DFT results

1. monoclinic Ba4Pt2In3 (C2/m, monoclinic): r²SCAN Im ε_inter at ħω = 3 eV 7.3, Im ε_inter at ħω = 5 eV 3.9
2. ScIrPtGa (Pmmm): r²SCAN Im ε_inter at ħω = 0.5 eV 36, Im ε_inter at ħω = 0.75 eV 19, Im ε_inter at ħω = 1 eV 17, Im ε_inter at ħω = 1.25 eV 20, Im ε_inter at ħω = 1.5 eV 18, Im ε_inter at ħω = 2 eV 14